formula & space group & case & theory & remark & result \\
\hline
C₂₀H₃₆N₄O₁₀ & #2 & - & r2SCAN+rVV10 & - & pressure derivative of the band gap -90.8 meV/GPa; calculated derivative of the band gap with respect to ln V 1.29 eV; calculated logarithmic volume derivative of the minimum direct bandgap 0.93 eV; bulk modulus B 14.2 GPa \\
Cs3CuF6 & P-1 & at 6 GPa & PBEsol+SOC & - & total magnetic moment per atom 0.20 Bohr magnetons per atom \\
Ca4GeN4 & P21/c & Sb on Ge's site, in the growth that favours it most & r2SCAN with HSE06 band edges & further charges may be stable & formation energy (EF = Eg/2) 2.66 eV \\
Cu₄HfTe₄ & #121 & temperature: 300 K & r2SCAN+rVV10 & - & κL 3.6 W/mK; lattice contribution to thermal conductivity in the isotopically pure limit 3.6 W/mK; lattice thermal conductivity at a crystallite size of 100 nm 1.9 W/mK; lattice thermal diffusivity αL 2.2 mm²/s; isochoric heat capacity per unit volume 1.65 MJ/(m³ K); mode-heat-capacity-weighted average anharmonic linewidth as a percentage of frequency 2.8 \\
C₁₃H₉NO₄ & #2 & - & r2SCAN+rVV10 & - & ratio of bulk modulus to shear modulus 2.88; vl 3.73 km/s; shear sound velocity 1.82 km/s; Debye-averaged speed of sound 2.04 km/s; Debye temperature 290 K; lower limit of lattice thermal conductivity 0.94 W/mK \\
CsLiHgF₄ & #11 & - & r2SCAN & - & Li–F nearest-neighbor distance 1.80 angstrom; Hg–F nearest-neighbor distance 2.22 angstrom; Cs–F nearest-neighbor distance 2.79 angstrom \\
Al₂BiSb & #122 & - & r2SCAN and r2SCAN+rVV10 & signs depend on the cell's orientation & electronic contribution to the Pockels coefficient r41 2.91 pm/V; electronic contribution to the Pockels coefficient r63 2.91 pm/V \\
(001) CoNiSi surface & #62 & t_film = 3.5 Å & HSE06 & - & total magnetic moment per atom 0.86 Bohr magnetons per atom \\
FeSb₂F₁₂ & #2 & - & HSE06 & - & max abs(m) in Fe atomic spheres 3.50 Bohr magnetons \\
CsCuIrCl₆ & #149 & - & PBEsol & - & mean atomic volume 28.6 Å^3/atom \\
Be2Si2C3 & I-4m2 & - & HSE06 & - & calculated minimum direct energy gap 1.04 eV \\
SrHfGe2O7 & C2 & at 600 K & r2SCAN & - & cubic force at classical thermal amplitudes (% of harmonic) 21; four-phonon share of heat-carrying phonon scattering in per cent 25; percentage of lattice thermal conductivity from wave-like tunnelling 30 \\
CaAu8Al4 & I4/mmm & - & r2SCAN & - & product of resistivity and electron mean free path along the least favourable axis 15.1 ×10⁻¹⁶ Ω m² \\
Be2SSe & I-42d & - & PBEsol & - & directionally averaged hole effective mass (harmonic mean) 0.535 mₑ; isotropic shear modulus μ (Hill approximation) 58.85 GPa; aggregate Young's modulus Y (VRH) 144.4 GPa; elastic stiffness constant C11 144.0 GPa; elastic stiffness constant C12 59.73 GPa \\
Ba₂HfS₄ & #139 & - & HSE06 with spin–orbit coupling & - & Seebeck coefficient at zero doping and 900 K with 1/τ(E) ∝ DOS(E) -934 μV/K \\
CsNaV2O6 & C2/c & - & r2SCAN & - & distance to the convex hull 56 meV atom⁻¹; energy of cohesion 5.29 eV atom⁻¹; ρ_calc 3.15 g/cm³ \\
MnIr₃Al₂ & #123 & - & r2SCAN & - & rigidity modulus 128 GPa; modulus of elasticity in tension 326 GPa; Poisson ratio 0.27; ρ_calc 13.9 g/cm³; bulk modulus B 238 GPa; A^U 0.12 \\
InGaAsP & #160 & - & r2SCAN with spin–orbit coupling & The undoped crystal's own electrons and holes change the coefficient by 10 μV/K or more up to 10¹⁸ per cm³ at 600 K and up to 10¹⁹ at 900 K, and the second set's often at heavier doping and lower temperature too. Those values, of which some even have their sign reversed, hang on the gap, and on giving electrons and holes the same relaxation time. r2SCAN usually makes a gap too narrow. HSE06 gives these bands a gap of 0.61 eV & undoped conductivity σ divided by scattering time τ at 300 K 0.0037 ×10¹⁸ per Ω m s; undoped conductivity σ divided by scattering time τ at 600 K 0.15 ×10¹⁸ per Ω m s; undoped conductivity σ divided by scattering time τ at 900 K 0.65 ×10¹⁸ per Ω m s \\
amorphous Zn₀.₅₅Ga₀.₂₈Zr₀.₁₇O₁.₃₁ & - & - & r2SCAN+rVV10 & a learned potential made the glass & 300 K min. thermal conductivity (Cahill-Pohl) 0.96 W/mK; high-temperature amorphous limit of thermal conductivity (Cahill–Pohl) 1.1 W/mK; compressional wave velocity 5.08 km/s; S-wave velocity 2.61 km/s \\
Hf₂SnS₂Se₄ & #156 & ε_biax = -3% in the (0001) plane & HSE06+D3(BJ) & - & mean atomic volume 21.9 Å^3/atom \\
W₂Rh₂CuAl₃ & #99 & - & PET-MAD-S 1.6 (machine-learned potential) & - & bulk modulus 183 GPa \\
CdSe & #186 & temperature: 300 K & r2SCAN+rVV10 & - & heat-carrier mean free path (median) 95 nm; v_median of heat-carrying phonons 1.6 km/s; median heat-carrier lifetime 60 ps \\
C₁₂H₁₀Cl₂N₂S₂ & #14 & - & r2SCAN+rVV10 & - & effective electron mass at 2° to the a* axis 2.0 mₑ; electron mass parallel to the b-axis 2.6 mₑ; me* at 2° from c 18 mₑ \\
Ca4PCl5 & C2/m & -1% uniaxial strain along [100] & MACE-MPA-0 (machine-learned potential) & - & mean atomic volume 28.6 Å^3/atom \\
FrLiCdS₂ & #119 & - & r2SCAN+rVV10 & - & mean atoms-in-molecules (AIM) basin volume for Fr 39.7 Å3; mean atoms-in-molecules (AIM) basin volume for Li 3.6 Å3; mean atoms-in-molecules (AIM) basin volume for Cd 19.8 Å3; mean atoms-in-molecules (AIM) basin volume for S 33.2 Å3 \\
ScGaAlN₃ & #186 & - & PBEsol & - & mean atomic volume 12.0 Å^3/atom \\
Ti₃Ir₂Ga₃ & #189 & - & BEEF-vdW & - & calculated VBM–CBM gap 0.00 eV \\
C₁₆H₁₂N₂O₈Zn & #43 & - & HSE06 & - & calculated minimum direct energy gap 4.23 eV; calculated SOC-corrected band gap 4.18 eV \\
Ag₂MnSiSe₄ & #31 & - & r2SCAN+rVV10 & - & single-axis rms displacement u_rms (Ag, 298 K) 0.203 angstrom; single-axis rms displacement u_rms (Mn, 298 K) 0.154 angstrom; single-axis rms displacement u_rms (Si, 298 K) 0.118 angstrom; single-axis rms displacement u_rms (Se, 298 K) 0.143 angstrom \\
Pd₅Ga₂ & #62 & spin polarization neglected & r2SCAN & - & ρ_calc 10.87 g/cm³; energy of cohesion 4.30 eV atom⁻¹; N(EF) 0.303 per eV per atom \\
Pu₂Cl₃F₂ & #12 & - & r2SCAN+U & - & mean atomic volume 23.6 Å^3/atom \\
CsGaH₃ & #2 & - & HSE06 & - & calculated VBM–CBM gap 4.12 eV \\